First-principles data

Crystal, Space group, System, Theory, Result
GeSb, C2/m, -, r2SCAN+rVV10, mean Bader charge (Ge) -0.07 e; mean Bader charge (Sb) 0.07 e
monoclinic Rb2TaBr4F2, C2/m, -, r2SCAN+rVV10, electron density of states mass 9.2 m_e; effective density of conduction states at 300 K 7e+20 per cm³; distance to the next conduction band of its spin 0.00 eV; hole mass 25 m_e; hole density of states mass 14 m_e; effective density of valence states at 300 K 1.4e+21 per cm³
hexagonal La3AgSnSe7, P63, at 600 K, r2SCAN+rVV10, lattice thermal conductivity within one 100 nm grain (a) 0.53 W/(m K); lattice thermal conductivity within one 100 nm grain (b) 0.53 W/(m K); lattice thermal conductivity within one 100 nm grain (c) 0.67 W/(m K)
monoclinic K3ScPu2S6, C2/m, -, r2SCAN+rVV10, electron density of states mass 18 m_e; effective density of conduction states at 300 K 1.8e+21 per cm³; distance to the next conduction band of its spin 0.00 eV; hole density of states mass 23 m_e; effective density of valence states at 300 K 2.7e+21 per cm³; distance to the next valence band of its spin 0.00 eV
orthorhombic BaZnO2, Cmcm, -, r2SCAN meta-GGA, elastic constant (C11) 194 GPa; elastic constant (C12) 73.9 GPa; elastic constant (C13) 47.8 GPa; elastic constant (C22) 184 GPa; elastic constant (C23) 63.1 GPa; elastic constant (C33) 165 GPa
BaAg6In4, P-6, -, r2SCAN meta-GGA, calculated band gap 0.00 eV
orthorhombic WNi3, Pmmn, -, r2SCAN meta-GGA, "electrons per atom (filled shells, W 5d) 5.1; band centre from the Fermi level (filled shells, W 5d) -3.65 eV; electrons per atom (filled shells, Ni 3d) 8.8; band centre from the Fermi level (filled shells, Ni 3d) -2.48 eV"
tetragonal BaAu3Ga4, P4/mmm, -, r2SCAN meta-GGA, mean Bader basin volume (Ba) 25.7 Å³; mean Bader basin volume (Au) 26.4 Å³; mean Bader basin volume (Ga) 16.8 Å³
tetragonal Cs2ZnCl2Br2, I4/mmm, -, DFT (PBEsol), mean electron effective mass 0.48 m_e
rhombohedral LuScSe2, R-3m, -, MS-B86bl, volume 21.5 Å³/atom
orthorhombic TaV3C, Pnma, -, r2SCAN meta-GGA, resistivity times mean free path along worst axis 23.3 ×10⁻¹⁶ Ω m²
La4OsRhCl2, P2/m, -, r2SCAN+rVV10, mean Bader charge (La) 1.38 e; mean Bader charge (Os) -1.99 e; mean Bader charge (Rh) -1.77 e; mean Bader charge (Cl) -0.88 e